| compound | space group | case | functional | lattice thermal conductivity along the a axis within a single 100 nm grain [W m⁻¹ K⁻¹] | single-grain lattice thermal conductivity κl (b axis, 100 nm grain) [W m⁻¹ K⁻¹] | lattice thermal conductivity along the c axis within a single 100 nm grain [W m⁻¹ K⁻¹] |
|---|---|---|---|---|---|---|
| Hf2ZrPd4Sb4 (hafnium zirconium palladium antimonide) | I-42m | at T = 600 K | r²SCAN | 2.4 | 2.4 | 2.0 |
| Li2B2S5 | Cmcm | at T = 300 K | r²SCAN | 1.9 | 1.4 | 2.1 |
| Cr2NiB2 | Immm | at 300 K | r²SCAN | 18 | 19 | 16 |
| CrMoF6 (chromium molybdenum fluoride) | R-3 | at T = 600 K | r²SCAN+U | 3.9 | 3.9 | 5.4 |
| rhombohedral BiI3 | - | at T = 300 K | r²SCAN+rVV10 | 0.51 | 0.51 | 0.26 |
| SrB2C2 | I4/mcm | at T = 300 K | r²SCAN | 28 | 28 | 6.3 |
| Mg3WO6 (magnesium tungsten oxide) | R-3 | at T = 300 K | r²SCAN | 3.0 | 3.0 | 2.5 |
| Ba3ZnRu2O9 (barium zinc ruthenium oxide) | P-3m1 | at T = 600 K | r²SCAN | 2.1 | 2.1 | 1.9 |
| Cu2HgGeTeSe3 | Cm | at 300 K | r²SCAN+rVV10 | 1.1 | 1.1 | 0.93 |
| BaNiF5 (barium nickel fluoride) | P212121 | at T = 300 K | r²SCAN+U | 1.3 | 1.3 | 1.3 |
| NiGa2Cl8 (nickel gallium chloride) | C2/c | at T = 300 K | r²SCAN+U+rVV10 | 0.87 | 0.46 | 1.5 |
| melilite-type MgBa2Si2O7 | - | at T = 600 K | r²SCAN | 2.0 | 2.0 | 1.2 |
| V3WSe8 (vanadium tungsten selenide) | Cm | at T = 300 K | r²SCAN+rVV10 | 0.91 | 16 | 8.0 |
| Cu3Te2O6Br2 | C2/m | at T = 300 K | r²SCAN+rVV10 | 1.3 | 2.9 | 0.56 |
| SrLu2O4 (strontium lutetium oxide) | Cmcm | at T = 300 K | r²SCAN | 9.6 | 4.8 | 3.9 |
| ordered Cr2Se1.5S1.5 | R3 | at T = 300 K | r²SCAN | 5.9 | 5.9 | 3.6 |
| CsV3O12Se2 | P63 | at T = 300 K | r²SCAN | 2.0 | 2.0 | 0.86 |
| InGa2N3 | Cc | at 600 K | r²SCAN | 14 | 12 | 15 |
| NaErSe2 (sodium erbium selenide) | R-3m | at T = 300 K | r²SCAN | 3.5 | 3.5 | 1.1 |
| Ba3Al2P4 (barium aluminum phosphide) | C2/c | at T = 300 K | r²SCAN+rVV10 | 1.3 | 1.4 | 1.2 |
| ScVCo2Sb2 (scandium vanadium cobalt antimonide) | Pmn21 | at T = 600 K | r²SCAN | 4.0 | 3.2 | 4.2 |
| In3CuP2S2 | P-4m2 | at T = 300 K | r²SCAN | 4.3 | 4.3 | 2.4 |
| FeAs4 (iron arsenide) | C2/m | at T = 300 K | r²SCAN | 14 | 16 | 11 |
| enargite Cu3AsS4 | - | at T = 300 K | r²SCAN | 2.4 | 2.2 | 2.6 |